- Zr₃Pd₄Bi₂Sb₂ (space group No. 121): r2SCAN + spin-orbit coupling (remark: The undoped crystal's own electrons and holes change the coefficient by 10 μV/K or more up to 10¹⁸ per cm³ at 600 K and up to 10¹⁹ at 900 K, and the second set's often at heavier doping and lower temperature too. Those values, of which some even have their sign reversed, hang on the gap, and on giving electrons and holes the same relaxation time. HSE06 gives these bands a gap of 0.78 eV) undoped a-axis Seebeck coefficient at 600 K 40 μV/K, undoped a-axis Seebeck coefficient at 900 K -30 μV/K, undoped c-axis Seebeck coefficient at 600 K -226 μV/K, undoped c-axis Seebeck coefficient at 900 K -181 μV/K
- Pd₁₂GaSb₃ (space group No. 123): r2SCAN hyperbolic bandwidth 0.00 eV, average interband ε₂ between 800 and 2500 nm 34
- Hf₂TiFe (space group No. 44): r2SCAN electron occupation of the 5d subshell per hafnium atom 3.1, occupied Hf 5d band center relative to the Fermi level -2.03 eV, electron occupation of the 3d subshell per titanium atom 2.9, occupied Ti 3d band center relative to the Fermi level -1.65 eV, electron occupation of the 3d subshell per iron atom 6.9, occupied Fe 3d band center relative to the Fermi level -1.92 eV
- α-quartz SiO2 (space group P3221), B on Si's site next to Sn on Si's site: PBE0 Eb for (B_{Si}–Sn_{Si})[0] formed from B_{Si}[0] + Sn_{Si}[0] (positive if bound) 0.36 eV
- Ni4Ge3Si (space group P21/m): r2SCAN root-mean-square Fermi speed ⟨v_F²⟩^(1/2) 6.91 10⁵ m/s, unscreened plasma frequency along a 5.32 eV, Drude plasma frequency for E ∥ b 5.26 eV, ωp,c 4.63 eV
- SrCeV₂O₈ (space group No. 119): r2SCAN+U+rVV10 total magnetic moment per atom 0.0 Bohr magnetons per atom
- Cs₂KLuF₆ (space group No. 87): HSE06 calculated bandgap energy 8.5 eV
- RhSbS₃ (space group No. 62), cobalt on the rhodium site, growth conditions most conducive to defect formation: r2SCAN with HSE06 band edges formation energy at the VBM for charge state 0 0.14 eV, formation energy at the VBM for charge state -1 1.14 eV
- Ba₂CoWO₆ (space group No. 225): HSE06, corrected for spin-orbit coupling formation energy per atom -2.5 eV/atom
- LaY₃Ga₄ (space group No. 123): PBEsol electronic DOS in a window of about ±0.4 eV centered on the Fermi energy 0.511 states/eV per atom
- CdGeP2 (space group P-4m2): SevenNet-l3i5 (machine-learned potential) formation energy per atom -0.1 eV/atom [experiment: CdGeP2 (I-42d): formation enthalpy = -97.2 kJ/mol, or -0.252 eV/atom]
- Ba₂BN₂Br (space group No. 166): PET-OMAD-S (machine-learned potential) directionally averaged lattice thermal conductivity κL at 300 K 1.575 W/(m K), phonon thermal conductivity κph in the plane normal to c at 300 K 1.927 W/(m K), c-axis component of the lattice thermal conductivity tensor at 300 K 0.870 W/(m K), mean κ_lat of the monoisotopic crystal at T = 300 K 1.579 W/(m K)